Q: What does r2SCAN+rVV10 give for K4Ge(P2S6)2 [C2/c, No. 15]?
A: The magnetic moment is 0.00 μB per formula unit.

Task: estimate the r²SCAN result for Cr2MoO6 [P42/mnm].
Answer: magnetic moment 0.00 μB per formula unit

Task: estimate the r2SCAN+rVV10 result for Mg(HF)2(BF4)2 [P2_1/c, No. 14].
Answer: magnetic moment 0.00 μB per formula unit

Q: What does r2SCAN+rVV10 give for GaSnSbSe5 [P21/m]?
A: The magnetic moment is 0.00 μB per formula unit.